Computed values

* BaScRhO6 [P-31c, trigonal], -1% biaxial strain parallel to (0001): GGA-PBEsol computed E_g 0.00 eV
* SrZnSn(PO4)2 [P-1, triclinic]: HSE computed E_g 4.52 eV
* Ag2CuAsS4 [I-4, tetragonal]: HSE computed E_g 1.34 eV
* Ca2PbCuF8 [P-1, triclinic]: HSE computed E_g 3.94 eV
* CoMnCr2Se6 [R3, rhombohedral]: r²SCAN computed E_g 0.00 eV
* Zr3VTe8 [C2/m, monoclinic]: r²SCAN+rVV10 computed E_g 0.00 eV
* In4AsN3 [Pm-3m, cubic]: HSE computed E_g 0.00 eV
* Mg7CdGe8As12P4 [P1, triclinic]: r²SCANh computed E_g 1.84 eV